Calculated properties

r2SCAN+rVV10 run on tetragonal Ba2Au3InBi4 in P-4m2, tetragonal finished: field gradient Vzz (Ba) = -0.91 ×10²¹ V/m², field gradient's asymmetry (Ba) = 0.52, quadrupole coupling size (Ba) = 5.18 MHz, highest NQR line (Ba) = 2.70 MHz, field gradient Vzz (In) = -10.5 ×10²¹ V/m², field gradient's asymmetry (In) = 0.00
r2SCAN+rVV10 run on rhombohedral Ce2SeCl2F2 in R-3m, rhombohedral finished: field gradient Vzz (Se) = 1.95 ×10²¹ V/m², field gradient's asymmetry (Se) = 0.00, field gradient Vzz (Cl) = 0.39 ×10²¹ V/m², field gradient's asymmetry (Cl) = 0.30, quadrupole coupling size (Cl) = 0.767 MHz, highest NQR line (Cl) = 0.389 MHz